{"compound": "ScPu2Br6", "space_group": "C2/m", "method": "r2SCAN+rVV10", "ionisation energy of the monolayer [eV]": 4.09, "E_vac − E_CBM (monolayer) [eV]": 3.98, "net magnetic moment of the monolayer [μB per formula unit]": 13, "vertical distance between the top and bottom atoms of a layer [Å]": 4.18, "bulk layer spacing d [Å]": 6.83, "closest atomic contact between neighboring layers [Å]": 3.78}
{"compound": "BiFeSc2O6", "space_group": "R3", "method": "r2SCAN+U shifted to the HSE06 gap", "n_o(589 nm)": 2.41, "refractive index for 589 nm light polarised parallel to the c-axis": 2.38}
{"compound": "Li₆Sn₂O₇", "space_group": "No. 15", "method": "hybrid DFT (HSE06)", "calculated minimum direct band gap [eV]": 4.05}
{"compound": "CsMoO₃(IO₃)", "space_group": "No. 33", "method": "DFT (r2SCAN)", "remark": "signs depend on the cell's orientation", "r33 [pm/V]": 35.1, "r42 [pm/V]": 4.22, "r23 [pm/V]": 3.02, "r51 [pm/V]": 2.39, "r13 [pm/V]": 0.69}